Computed values

## tetragonal PbMg2O4 (lead magnesium oxide) in P4_122
HSE results
cell volume (Z = 4): 340.5 Å³
volume per atom: 12.16 Å³

## monoclinic ordered Sc0.25Ga0.5Al0.25N in Pm
PET-OMAD-S (machine-learned potential) results
cell volume V (16 atoms): 189.1 Å³

## cubic Sc3Sn intermetallic in Pm-3m
SCAN results
cell volume V: 91.09 Å³
number of formula units Z: 1

## Nb4Co in Fmmm
vdW-DF2 results
unit cell volume (Z = 4): 352.5 Å³